Calculated properties

monoclinic zirconium(IV) fluoride (P2_1/c), (001) slab, outermost layer F, subsurface F and Zr by r2SCAN meta-GGA → theoretical energy gap at the surface 5.36 eV